* Cu₂Bi₃Sb₃O₁₄ (R3̄m, no. 166): r2SCAN+rVV10 CIELAB chroma C*ab 3, CIE L* 50, CIELAB a* 0.00, CIELAB b* -3, minimum plasma frequency over polarization directions 0.36 eV, ratio of the second-largest to the largest principal plasma energy 0.70
* Ti₄CoSe₈ (C2/m, no. 12): r²SCAN heat of formation -1.20 eV atom⁻¹